crystal  space group  method  lowest optical phonon at the zone centre (negative if imaginary) [cm⁻¹]
PtGe  No. 198  SevenNet-0 (machine-learned potential)  -25.96